Calculated properties

compound	space group	case	method	result	observed
hexagonal Ag<sub>2</sub>PtPd	P6<sub>3</sub>/mmc	-	DFT-r2SCAN	N(E<sub>F</sub>) 0.43 per eV per atom	-
triclinic VKRb<sub>2</sub>F<sub>6</sub>	P-1	-	r2SCAN+U	convex hull distance ΔE<sub>hull</sub> 0.0 meV per atom; volumetric mass density 3.58 g/cm³	VKRb2F6 (elpasolite, Fm-3m): density = 3.59 g/cm³ (powder)
ZrHfO<sub>4</sub>	Cmmm	point defect Cr<sub>Zr</sub>	r2SCAN with HSE06 band edges	spectral width of the emission at T = 300 K (e⁻ capture, initial q = 0) 0.65 eV	-
monoclinic Zr<sub>2</sub>La<sub>2</sub>O<sub>7</sub>(110)	C2/m	terminated by O over O and La, from the bulk band edges	DFT-r2SCAN	surface electron affinity (EA) 2.07 eV	-
stannite InZn<sub>2</sub>CuS<sub>4</sub>	I-42m	-	the study of doping limits (r2SCAN, against HSE06's band edges)	n-type dopability limit below the conduction-band minimum (CBM) 0.44 eV; E<sub>F</sub> − E<sub>V</sub> at the p-type doping limit 0.42 eV; lower of the two doping limits, each measured into the gap from its band edge 0.42 eV	-
tetragonal TiZr<sub>3</sub>Ba<sub>4</sub>O<sub>12</sub>	P4/mmm	Ti 2p3/2 photoelectron line	DFT-HSE06	VBM-referenced binding energy (BE) 455.70 eV	-
rhombohedral Al<sub>4</sub>IrRu<sub>2</sub>Ni	R-3m	193Ir Mössbauer parameters	DFT-r2SCAN	δ(Ir) relative to metallic Ir -0.26 mm/s	-
rhombohedral Y<sub>2</sub>La<sub>4</sub>Ca	R-3m	-	DFT-r2SCAN	single-crystal elastic constant C11 55.5 GPa; single-crystal elastic constant C12 12.0 GPa; single-crystal elastic constant C13 9.3 GPa; single-crystal elastic constant C33 55.8 GPa; single-crystal elastic constant C44 16.2 GPa; single-crystal elastic constant C14 8.7 GPa	-
cubic AlRh<sub>7</sub>	Fm-3m	-	DFT-PBEsol	lowest zone-centre optic mode frequency (negative when imaginary) 123.5 cm-1; electron-phonon mass enhancement parameter λ 0.362; electron mean free path λ (300 K) 7.123 nm	-
orthorhombic IrRh<sub>2</sub>La<sub>4</sub>	Fdd2	193Ir Mössbauer parameters	DFT-r2SCAN	δ(Ir) relative to metallic Ir 2.83 mm/s	-
tetragonal In<sub>8</sub>Pd<sub>4</sub>La	I4/mmm	-	DFT-r2SCAN	average La Bader charge 1.41 e; average Pd Bader charge -0.69 e; average In Bader charge 0.17 e	-
LaRhTiO6	C2	-	DFT-HSE06	theoretical smallest direct gap 1.75 eV	-